- Ge₅N₈Si [I4̄]: DFT (PBEsol) volume of the unit cell 308.2 Å³, number of atoms in the cell 28, volume per atom 11.01 Å³